Crystal & Symmetry & Theory & Result \\
\hline
ordered GaSb0.25As0.75 & P-43m, no. 215 & DFT-PBE & unit cell volume 202.5 Å³; number of atoms in the cell 8 \\
manganese diantimonide (MnSb2) & Pa-3, no. 205 & DFT-r2SCAN & unit cell volume (Z = 4) 291.2 Å³ \\
Cu2S3 & R-3m, no. 166 & r²SCAN+D3(BJ) & volume of the unit cell (hexagonal axes) 219.8 Å³; number of atoms in the cell 15 \\
pyrite-type palladium disulfide & - & DFT-r2SCAN & cell volume (12 atoms) 208.1 Å³ \\
HfMn3Mg8 & P3m1, no. 156 & DFT-r2SCAN & conventional cell volume 251.7 Å³; number of formula units Z 1 \\
lithium gadolinium fluoride (LiGdF4) & I4_1/a, no. 88 & r²SCAN, at 300 K with vibrations & volume of the unit cell 302.4 Å³; number of formula units Z 4 \\
Sr2Ge4Sb3As & Cm, no. 8 & AM05 & unit cell volume 542.0 Å³; number of formula units Z 2 \\
YNi2SiAs & Fmm2 & PET-OMat-S (machine-learned potential) & unit cell volume (20 atoms) 308.5 Å³; volume per atom 15.42 Å³ \\
rock-salt LaP & Fm-3m & TPSS & unit-cell volume (8 atoms) 221.6 Å³ \\
Al2InGa2P5 & Imm2, no. 44 & DFT-PBE & cell volume V 438.1 Å³; number of formula units Z 2 \\
Ag2HgGeTe4 & I-4 & SG4 & volume of the unit cell 499.3 Å³; number of atoms in the cell 16; volume per atom 31.21 Å³ \\
ErHg2Sn & P4/mmm, no. 123 & r²SCAN+rVV10 & cell volume 92.24 Å³; number of atoms in the cell 4 \\